Simulation summary

When Al2 Ca3 O18 Se6 (R-3c, no. 167) is calculated with r2SCAN meta-GGA, the unit cell volume (hexagonal axes, Z = 6) is 2358 Å³.

When Ba3 O8 (Cmmm, no. 65) is calculated with r²SCAN+rVV10, the unit cell volume is 364.3 Å³ and the number of formula units Z is 2.

We ran PET-OMAD-S (machine-learned potential) on Ga2 In2 P1 Sb3 (P4mm, no. 99) (remark: doubtful: the cells may differ in a second way, such as a distortion that only some of them made, so their differences needn't come from the stated change) and found that its unit-cell volume is 198.7 Å³, its number of atoms in the cell is 8 and its volume per atom is 24.84 Å³.

We ran MACE-MPA-0 (machine-learned potential) on Ca1 Ni1 O1 S1 (Cmc21, no. 36) and found that its unit cell volume is 277.3 Å³, its number of formula units Z is 4 and its volume per atom is 17.33 Å³.

When Ag1 Li2 Si1 (F-43m, no. 216) is calculated with r2SCAN meta-GGA, the unit cell volume is 229.1 Å³ and the number of formula units Z is 4.

We ran DFT (PBE) on zinc-blende CdTe (F-43m, no. 216) and found that its cell volume V is 286.8 Å³ and its number of atoms in the cell is 8.

We ran DFT (PBE) on Cr2 Ge6 Mo1 (C222, no. 21) and found that its unit-cell volume (18 atoms) is 261.7 Å³.

When Br1 Cl1 P2 Pb2 Sn2 (P2/m, no. 10) is calculated with DFT-LDA, the unit cell volume (8 atoms) is 208.7 Å³.

When Cr2 Mn1 Ti5 Zr4 (Amm2, no. 38) is calculated with PET-OMat-S (machine-learned potential), the unit cell volume (Z = 2) is 419.0 Å³ and the volume per atom is 17.46 Å³.

When C1 F2 N1 Y3 (P21/m, no. 11) is calculated with r2SCAN meta-GGA, the conventional cell volume is 206.2 Å³ and the number of formula units Z is 2.

When K4BeP2 (R-3m) is calculated with HSE06 hybrid DFT, the unit cell volume (hexagonal axes, Z = 3) is 677.2 Å³.

We ran Stillinger-Weber (force field) on Hg3Zn3Te5Se (P31m) and found that its unit cell volume (12 atoms) is 357.2 Å³ and its volume per atom is 29.76 Å³.

When Mg1 N1 Y2 (P63/mmc, no. 194) is calculated with r2SCAN meta-GGA, the unit cell volume (8 atoms) is 176.7 Å³ and the volume per atom is 22.09 Å³.

We ran DFT (PBE) on Br4 Cl3 I1 In4 Tl4 (I4mm, no. 107) and found that its conventional cell volume is 1062 Å³, its number of atoms in the cell is 32 and its volume per atom is 33.18 Å³.

When GaAl2Bi3 (Imm2) is calculated with r²SCAN+SOC, the unit cell volume (Z = 2) is 388.8 Å³.

We ran r2SCAN meta-GGA on Au1 In1 Pd4 (Cmmm, no. 65) and found that its unit cell volume is 192.8 Å³, its number of formula units Z is 2 and its volume per atom is 16.07 Å³.